* Fe2VF6 (No. 136), temperature: 300, grain: 50, mass of: V, mass: 112.4: Boltzmann equation in r²SCAN+U, with V's mass set to 112.4 (remark: without scattering by spins) lattice thermal conductivity along b at 300 K by the Boltzmann equation in r2SCAN+U, with one element's mass changed 6.95 W/(m K), lattice thermal conductivity along c at 300 K by the Boltzmann equation in r2SCAN+U, with one element's mass changed 8.72 W/(m K), mean lattice thermal conductivity in grains of 50 nm at 300 K by the Boltzmann equation in r2SCAN+U, with one element's mass changed 4.63 W/(m K)
* FeTiSbO6 (No. 102), temperature: 300, mass of: Sb, mass: 180.9: Boltzmann equation in r²SCAN+U, with Sb's mass set to 180.9 (remark: without scattering by spins) lattice thermal conductivity along b at 300 K by the Boltzmann equation in r2SCAN+U, with one element's mass changed 12.43 W/(m K), lattice thermal conductivity along c at 300 K by the Boltzmann equation in r2SCAN+U, with one element's mass changed 13.30 W/(m K)